Computed values

| crystal | symmetry | method | remark | result |
|---|---|---|---|---|
| V<sub>2</sub>PbCaO<sub>6</sub> | No. 38 | PBE+U | - | total magnetic moment per formula unit 0.00 μB |
| Al<sub>4</sub>FeY | No. 11 | r²SCAN | - | magnetic moment 0.00 μB/formula unit |
| BeCa<sub>16</sub>Ba<sub>7</sub>Br<sub>48</sub> | No. 157 | r2SCAN0 | - | total magnetic moment 0.00 μB/formula unit |
| ilmenite NaSbO3 | R-3 | HSE06+D3 | - | total spin moment 0.00 μB per formula unit |
| SmKS<sub>2</sub> | No. 166 | PBEsol+U | other calculations of this phase find no net moment | net moment 4.98 μB/formula unit |
| TiAlTa₂O₈ | P2, No. 3 | r²SCAN | another spin order may be lower | net magnetic moment per formula unit 1.00 μB |
| AgAlP2Se6 | C2 | r2SCAN+D4 | - | net moment 0.00 μB/formula unit |
| Sn<sub>11</sub>Pd<sub>12</sub>TiLa<sub>12</sub> | No. 38 | r²SCAN | the magnetic order is undecided | magnetic moment 0.00 μB per formula unit |
| Dy3Co11B4 | P6/mmm | r²SCAN | 4f moments left out; the magnetic order is undecided | total spin moment 10.41 μB per formula unit |
| wurtzite LiF | P63mc | r²SCAN | - | magnetic moment 0.00 μB per formula unit |
| Zn<sub>3</sub>Mn<sub>2</sub>Hf | No. 123 | r²SCAN | not the ground state | magnetic moment 7.37 μB/formula unit |
| PtCo<sub>2</sub> | No. 141 | N12 | - | net magnetic moment 3.73 μB/formula unit |